Calculated properties

CuSrOSe (No. 63) / MACE-MPA-0 (machine-learned potential) / cell volume V: 329.8 Å³ / number of atoms in the cell: 16 / volume per atom: 20.61 Å³
RuCa₂H₆ (No. 225) / rMS-RPBEl / unit-cell volume (Z = 4): 387.3 Å³ / volume per atom: 10.76 Å³